According to HSE, MgPd2Cu (I4/mmm) has an average DOS within approximately ±0.4 eV of the Fermi level of 0.178 states/eV per atom.
According to MS2, 4Hc-TaSe2 has an average DOS within approximately ±0.4 eV of the Fermi level of 0.649 states/eV per atom.